Q: What does r2SCAN+rVV10 give for CuIn2LiTe4 (I-42m, #121)?
A: The volumetric mass density is 5.42 g/cc, the E_compound − E_competing phases is 8 meV atom⁻¹ and the cohesion energy is 3.16 eV per atom.

Task: estimate the r2SCAN result for marcasite-type ruthenium diphosphide (010) (Pnnm, #58) (outermost layer P, subsurface Ru).
Answer: γ_surf 1.72 J m-2

Q: What does PBEsol+DMFT at 600 K with a fixed double counting give for B2Fe5Si (I4/mcm, #140)?
A: The minimum of the magnetic-ion character at the VBM and at the CBM (DMFT, 0 if gapless or if the gap is set by a wide band) is 0.00 %.

Task: estimate the r2SCAN result for CoTe (F-43m).
Answer: total magnetic moment per atom 0.00 Bohr magnetons per atom

Q: What does r2SCAN give for F2O4Rb5Tc (Amm2, #38)?
A: The number of electrons in occupied 2p states per F atom is 5.8 and the band center ε_2p − E_VBM of occupied F states is -4.82 eV.

Q: What does HSE06 + spin-orbit coupling give for holes in MgB2O4 (C2/c)?
A: The Seebeck coefficient (1e+18 cm⁻³ doping, 300 K) is 777 uV/K, the Seebeck coefficient (1e+19 cm⁻³ doping, 300 K) is 579 uV/K, the Seebeck coefficient (1e+20 cm⁻³ doping, 300 K) is 381 uV/K and the Seebeck coefficient (1e+21 cm⁻³ doping, 300 K) is 187 uV/K.

Q: What does HSE06 + spin-orbit coupling give for conduction electrons in AgCuIn2Se2Te2 (C2, #5)?
A: The Seebeck coefficient (1e+18 cm⁻³ doping, 300 K) is -182 uV/K and the Seebeck coefficient (1e+19 cm⁻³ doping, 300 K) is -60 uV/K.

Q: What does HSE06 give for AgAuIn6La2 (P4mm, #99) (1 + 1 superlattice)?
A: The compression modulus is 67 GPa.